Within PBEsol, La2Th2TiN5 (Immm, #71) is found to have a conventional cell volume of 321.2 Å³ and a number of formula units Z of 2.
Li2HgCl4 (I-4, #82) was studied in r2SCAN+rVV10, where its conventional cell volume equals 332.9 Å³, its number of formula units Z equals 2 and its volume per atom equals 23.78 Å³.
Within optB88-vdW, Ca3Sb2S4Te2 (R-3m, #166) is found to have a conventional cell volume (hexagonal axes) of 874.6 Å³ and a number of atoms in the cell of 33.
K2PtP2 (Cmcm) was studied in r2SCAN, where its conventional cell volume equals 509.2 Å³ and its number of formula units Z equals 4.
Within CHGNet 0.3.0 (machine-learned potential), orthorhombic barium vanadium sulfide is found to have a conventional cell volume of 445.8 Å³ and a number of formula units Z of 4.
Within optB88-vdW, CdP2 (P63/mmc) is found to have a conventional cell volume (6 atoms) of 135.2 Å³ and a volume per atom of 22.53 Å³.
Within r2SCAN, Sr2Pd2In (C2/c) is found to have a conventional cell volume of 514.0 Å³ and a number of formula units Z of 4.
Within PET-MAD-S 1.6 (machine-learned potential), ordered Hf0.25Ti0.75N (P-6m2, #187) is found to have a conventional cell volume (8 atoms) of 80.07 Å³.
Within HSE06, Hf3TiPd2 (P4mm) is found to have a conventional cell volume of 111.7 Å³ and a number of formula units Z of 1.
Y2CBr (I41/amd, #141) was studied in r2SCAN, where its conventional cell volume (Z = 4) equals 328.8 Å³ and its volume per atom equals 20.55 Å³.
HfZr2N3 (P-3m1, #164) was studied in PBEsol, where its conventional cell volume (Z = 1) equals 69.91 Å³.
Within r2SCAN+rVV10, PbSn3O4 (Cm) is found to have a conventional cell volume of 285.0 Å³ and a number of atoms in the cell of 16.
HfTiGe (I4/mmm, #139) was studied in r2SCAN, where its conventional cell volume (Z = 4) equals 212.8 Å³ and its volume per atom equals 17.73 Å³.
Within SevenNet-l3i5 (machine-learned potential), InPF6 (R-3) (remark: doubtful) is found to have a conventional cell volume (hexagonal axes) of 375.7 Å³, a number of atoms in the cell of 24 and a volume per atom of 15.65 Å³.
SnWO5 (Pmc21, #26) was studied in r2SCAN, where its conventional cell volume equals 220.9 Å³ and its number of atoms in the cell equals 14.
Within r2SCAN+rVV10, Li3SbBr6 (C2/m, #12) is found to have a conventional cell volume of 517.8 Å³ and a number of formula units Z of 2.
TaNb3CN3 (R3m) was studied in PBE, where its conventional cell volume (hexagonal axes, 24 atoms) equals 262.9 Å³ and its volume per atom equals 10.96 Å³.
Ca2MgAl3 (R-3m, #166) was studied in r2SCAN, where its conventional cell volume (hexagonal axes) equals 407.9 Å³, its number of formula units Z equals 3 and its volume per atom equals 22.66 Å³.
Within r2SCAN, Sc2Zr2C3 (C2/m) is found to have a conventional cell volume (Z = 2) of 209.9 Å³.
ordered In0.5Ga0.5O (P3m1, #156) was studied in PBE+D3(BJ), where its conventional cell volume (4 atoms) equals 64.39 Å³.
Sb3N5 (Imm2, #44) was studied in LDA (remark: doubtful: it relaxed to a cell whose proportions differ from the given one's by over 8%), where its conventional cell volume equals 205.0 Å³, its number of atoms in the cell equals 16 and its volume per atom equals 12.81 Å³.
half-Heusler TaPtGa was studied in PBEsol, where its conventional cell volume equals 215.3 Å³ and its number of atoms in the cell equals 12.
Within PBE, NaSmP2S6 (P21/c, #14) is found to have a conventional cell volume (40 atoms) of 919.2 Å³.
Within rev-vdW-DF2, NaHF (C2/m) is found to have a conventional cell volume (12 atoms) of 156.2 Å³.
Within B3LYP, TbScO3 (terbium scandate) (Pnma, #62) is found to have a conventional cell volume of 252.2 Å³ and a number of atoms in the cell of 20.
MnFeCo2Ni4 (P-4m2, #115) was studied in PET-OMat-S (machine-learned potential), where its conventional cell volume (8 atoms) equals 88.84 Å³.
K3Lu3Pt2S10 (Cm, #8) was studied in r2SCAN+rVV10, where its conventional cell volume equals 898.9 Å³ and its number of formula units Z equals 2.
Nb4GaSi (I422, #97) was studied in HSEsol+SOC, where its conventional cell volume equals 194.7 Å³, its number of atoms in the cell equals 12 and its volume per atom equals 16.23 Å³.
AuAlTe2 (Cm, #8) was studied in PBE, where its conventional cell volume (8 atoms) equals 260.4 Å³.
Sb2TeSe (P3m1) was studied in r2SCAN+rVV10, where its conventional cell volume equals 362.6 Å³, its number of atoms in the cell equals 12 and its volume per atom equals 30.22 Å³.
Sc6PdGe2 (P-62m, #189) was studied in r2SCAN, where its conventional cell volume (Z = 1) equals 187.1 Å³.
Within PET-OMat-S (machine-learned potential), Ge6O (P-31m, #162) is found to have a conventional cell volume (Z = 1) of 125.1 Å³.